Calculated properties

Compound	Symmetry	Case	Functional	Surface energy [J/m²]
VNiGe	P21/m	(001) surface, 13.4 Å film	PET-OMat-S (machine-learned potential)	2.24
LuSn2	Cmcm	(021) surface, ending in Sn over Sn and Lu	r²SCAN	0.90
CaCoNi2Ga4	R-3m	(11-20) surface, 10.0 Å film	GGA-PBEsol	1.36
tetragonal Ti4Ni5Sb5	I-4	(210) facet, no spin	r²SCAN	1.52
tetragonal LaPt2ZnSi	P4/nmm	(100) facet, outermost layer LaPt2ZnSi, subsurface LaPt2ZnSi	r²SCAN	1.13
tetragonal SrGe2P2	P42mc	(001) facet	r²SCAN+rVV10	0.89
trigonal Sr3ZnTa2O9	P-3m1	(01-12) facet	r²SCAN	1.11
orthorhombic SnGe3Te4	Pmmm	(100) facet, outermost layer a half layer of Ge2Te2, subsurface SnGeTe2	r²SCAN+rVV10	0.44